crystal	symmetry	method	result
Au2CaGa5	C2/m	r2SCAN	unscreened free-electron (Drude) plasma energy 5.48 eV; smallest eigenvalue of the unscreened plasma frequency tensor 5.00 eV; lowest bulk plasmon energy 13.43 eV; plasmonic quality factor −ε1/ε2 at 633 nm 0.35; solar energy absorption of an opaque layer 31 %; T_lum (film thickness 10 nm) 14 %
AuRh4Ti3	R-3m	r2SCAN	unscreened free-electron (Drude) plasma energy 2.91 eV; smallest eigenvalue of the unscreened plasma frequency tensor 2.69 eV; lowest bulk plasmon energy 12.53 eV; solar energy absorption of an opaque layer 44 %; T_lum (film thickness 10 nm) 17 %; spectral width of the hyperbolic regime 0.00 eV
CaCu2Ga	R-3m	r2SCAN	unscreened free-electron (Drude) plasma energy 6.36 eV; smallest eigenvalue of the unscreened plasma frequency tensor 3.49 eV; lowest bulk plasmon energy 3.31 eV; extent of the optically clear region above the plasmon energy 0.00 eV; plasmonic quality factor −ε1/ε2 at 633 nm 1.7; solar energy absorption of an opaque layer 31 %
Al3NiSi2Y3	P-62m	r2SCAN	unscreened free-electron (Drude) plasma energy 3.21 eV; smallest eigenvalue of the unscreened plasma frequency tensor 2.72 eV; lowest bulk plasmon energy 15.25 eV; solar energy absorption of an opaque layer 49 %; T_lum (film thickness 10 nm) 21 %; spectral width of the hyperbolic regime 0.06 eV
Ir2Sc3Zn	P4/mmm	r2SCAN	unscreened free-electron (Drude) plasma energy 3.77 eV; smallest eigenvalue of the unscreened plasma frequency tensor 3.51 eV; lowest bulk plasmon energy 13.08 eV; plasmonic quality factor −ε1/ε2 at 633 nm 0.38; solar energy absorption of an opaque layer 42 %; T_lum (film thickness 10 nm) 35 %
As3Sb	Pmm2	r2SCAN	unscreened free-electron (Drude) plasma energy 2.41 eV; smallest eigenvalue of the unscreened plasma frequency tensor 1.47 eV; lowest bulk plasmon energy 17.66 eV; solar energy absorption of an opaque layer 40 %; spectral width of the hyperbolic regime 0.04 eV
Ag2InGa6	C2/m	r2SCAN	unscreened free-electron (Drude) plasma energy 6.83 eV; smallest eigenvalue of the unscreened plasma frequency tensor 6.00 eV; lowest bulk plasmon energy 12.19 eV; plasmonic quality factor −ε1/ε2 at 633 nm 1.0; solar energy absorption of an opaque layer 19 %; T_lum (film thickness 10 nm) 11 %
Sb3Ti4	I-43d	r2SCAN	unscreened free-electron (Drude) plasma energy 2.38 eV; lowest bulk plasmon energy 17.54 eV; solar energy absorption of an opaque layer 48 %; T_lum (film thickness 10 nm) 34 %; average interband dielectric loss factor ε″ over the 800–2500 nm band 35
Ti5CN4	Immm	r2SCAN	unscreened free-electron (Drude) plasma energy 6.69 eV; smallest eigenvalue of the unscreened plasma frequency tensor 6.39 eV; lowest bulk plasmon energy 12.51 eV; plasmonic quality factor −ε1/ε2 at 633 nm 1.4; solar energy absorption of an opaque layer 34 %; T_lum (film thickness 10 nm) 69 %
ZrTaMnRu	P4mm	r2SCAN	unscreened free-electron (Drude) plasma energy 3.83 eV; smallest eigenvalue of the unscreened plasma frequency tensor 3.46 eV; lowest bulk plasmon energy 13.27 eV; solar energy absorption of an opaque layer 45 %; T_lum (film thickness 10 nm) 14 %; spectral width of the hyperbolic regime 0.00 eV
BRh4Si	C2/c	r2SCAN	unscreened free-electron (Drude) plasma energy 4.14 eV; smallest eigenvalue of the unscreened plasma frequency tensor 3.88 eV; lowest bulk plasmon energy 20.33 eV; plasmonic quality factor −ε1/ε2 at 633 nm 0.42; solar energy absorption of an opaque layer 36 %; T_lum (film thickness 10 nm) 27 %
SrY2Zn3	P4/mmm	r2SCAN	unscreened free-electron (Drude) plasma energy 3.66 eV; smallest eigenvalue of the unscreened plasma frequency tensor 2.42 eV; lowest bulk plasmon energy 11.98 eV; plasmonic quality factor −ε1/ε2 at 633 nm 0.16; solar energy absorption of an opaque layer 43 %; T_lum (film thickness 10 nm) 31 %